DFT results

## ZrNiCuAl in F-43m, no. 216, +1.5% (001) biaxial strain
DFT-HSE06 results
wavenumber of the lowest-lying optical phonon at the Brillouin zone centre (negative if imaginary): 115.0 cm-1

## largely disordered MoTl on amorphous HfSiO4 with 2 O/nm² between them
DFT-r2SCAN results
remark: a learned potential made the glass; this method failed its lab check
Φm,eff: 4.556 eV

## AuSb₃S in P2₁/m, no. 11
r²SCAN+rVV10 results
imaginary part of the interband dielectric function at 0.5 eV: 78
imaginary part of the interband dielectric function at 0.75 eV: 70
imaginary part of the interband dielectric function at 1 eV: 57
imaginary part of the interband dielectric function at 1.25 eV: 50
imaginary part of the interband dielectric function at 1.5 eV: 42
imaginary part of the interband dielectric function at 2 eV: 35

## LiCuGa2O4 in P-3m1, (01-12) surface
DFT-r2SCAN results
surface formation energy: 0.89 J m⁻²

## K₂H₂AlOF₅ in Cmcm, no. 63, germanium dopant on an aluminum site (GeAl), 1/4 substitution
DFT-HSE06 results
substitution energy E_sub: 6.98 eV

## Sc6Ru5Au in Immm
DFT-r2SCAN results
shear modulus: 62.3 GPa
E: 164 GPa
lateral contraction ratio ν: 0.31
D_calc: 8.07 g/cm³
bulk modulus B: 147 GPa
AU: 0.18

## AgAu₆Zn₆ in P6/mmm, no. 191
DFT-r2SCAN results
resistivity × MFP, worst axis: 12.3 ×10⁻¹⁶ Ω m²

## Ag2HgSiSe4 in I-42m
r²SCAN+SOC results
remark: The undoped crystal's own electrons and holes change the coefficient by 10 μV/K or more up to 10¹⁹ per cm³ at 600 K and up to 10²⁰ at 900 K, and the second set's often at heavier doping and lower temperature too. Those values, of which some even have their sign reversed, hang on the gap, and on giving electrons and holes the same relaxation time. r2SCAN usually makes a gap too narrow. HSE06 gives these bands a gap of 0.94 eV
equilibrium electron-hole pair density of the undoped crystal at room temperature: 9.9e+15 cm⁻³
equilibrium electron-hole pair density of the undoped crystal at 600 K: 8e+17 cm⁻³
equilibrium electron-hole pair density of the undoped crystal at 900 K: 4.7e+18 cm⁻³